Formula & Symmetry & System & Functional & Result \\
\hline
Rb4HClBr2 & P2/m, monoclinic & -3% uniaxial deformation along [001] & LDA & lowest optical phonon at the zone centre (negative if imaginary) 28.61 cm⁻¹ \\
LaMg2Ge & P4/mmm, tetragonal & - & r²SCAN & shear modulus 35.0 GPa; Young's modulus 84.8 GPa; Poisson ratio 0.21; density 4.35 g/cm³; hydrostatic bulk modulus 47.5 GPa; universal anisotropy index 0.61 \\
FrKLaAgCl6 & F-43m & - & HSE06 & reflectance at 589 nm 6.722 %; refractive index at 589 nm 1.700; extinction coefficient at 589 nm 0.000; refractive index at 193 nm 2.128; extinction coefficient at 193 nm 0.087 \\
Hf2ZrAlN & Cmcm, orthorhombic & - & r²SCAN & volume 17 Å³ per atom \\